Computed values

optB88-vdW gives CuGe (P6/mmm) a unit cell volume (Z = 3) of 101.7 Å³ and a volume per atom of 16.95 Å³. DFT (PBE) predicts that MgZn$_2$O$_3$ (Imm2) has a unit cell volume of 147.7 Å³ and a number of formula units Z of 2. DFT (PBEsol) gives Ba3WSe6 (Fm-3m) a unit cell volume of 1270 Å³, a number of atoms in the cell of 40 and a volume per atom of 31.74 Å³. DFT (r2SCAN) predicts that NaV$_2$Br$_2$Cl$_4$ (Pnn2) has a unit cell volume (18 atoms) of 418.9 Å³. DFT (r2SCAN) gives NaHf$_3$N$_4$ (C2/m) a unit cell volume (Z = 2) of 188.2 Å³. DFT (PBEsol) predicts that LaReSi$_2$ (Cmcm) has a unit cell volume of 303.5 Å³ and a number of formula units Z of 4. DFT (r2SCAN) gives CuIn$_3$Se$_5$ (P1) a unit cell volume (9 atoms) of 246.3 Å³ and a volume per atom of 27.37 Å³. DFT (PBE) gives cubic Li$_2$S a unit cell volume of 185.7 Å³ and a number of atoms in the cell of 12. DFT (PBEsol) gives LaGe (Cmcm) a unit cell volume (Z = 4) of 227.2 Å³. DFT (r2SCAN) predicts that zinc-blende BeSe has a unit cell volume (Z = 4) of 137.6 Å³. DFT (PBEsol) gives wurtzite-stannite Li$_2$CdGeS$_4$ a unit cell volume (16 atoms) of 334.6 Å³. PET-MAD-S 1.6 (machine-learned potential) predicts that Ti$_2$Si$_2$TeSe (P4mm) (remark: doubtful: it relaxed to a cell whose proportions differ from the given one's by over 8%) has a unit cell volume of 114.0 Å³ and a number of formula units Z of 1.